First-principles data

rock-salt tin monophosphide
functional: LDA
volume of the conventional unit cell: 164.2 Å³
number of formula units Z: 4

Li2CuZn2 (space group R-3m)
functional: r²SCAN
unit cell volume (hexagonal axes, 15 atoms): 197.7 Å³
volume per atom: 13.18 Å³

Li2SrTiO4 (space group I-4)
functional: r²SCANh
volume of the unit cell: 215.8 Å³
number of formula units Z: 2

SnGe3 (space group P63mc)
functional: GFN1-xTB (tight binding)
conventional cell volume: 209.1 Å³
number of formula units Z: 2

MgRuCo2C (space group P4/mmm)
functional: LDA
remark: doubtful
unit cell volume (Z = 1): 54.60 Å³
volume per atom: 10.92 Å³

Sc2PbS4 (space group Pnma)
functional: MACE-MPA-0 (machine-learned potential)
unit-cell volume (Z = 4): 613.7 Å³

cuprous sulfide (space group C2/c)
functional: r²SCAN
unit cell volume (Z = 12): 584.3 Å³
volume per atom: 16.23 Å³

SiSn (space group Fm-3m)
functional: LDA
conventional cell volume: 170.9 Å³
number of formula units Z: 4